Simulation summary

Compound  Theory  B_static [GPa]  Volumetric elastic modulus at 0 K [GPa]  Volumetric elastic modulus at 300 K [GPa]  Isobaric heat capacity at 300 K [J/(mol K)]  Heat capacity per unit mass at 300 K [kJ/(kg K)]  lab value
beta-SeO2  r²SCAN+rVV10  26  25  21  58.2  0.524  SeO2 (P42/mbc): heat capacity 58.23 J/(mol K) (298.15 K, low-temperature calorimetry)
rock salt PbTe  r²SCAN+rVV10  45  44  42  51.4  0.153  bulk modulus 39.8 GPa, heat capacity 50.5 J/(mol K) (298 K)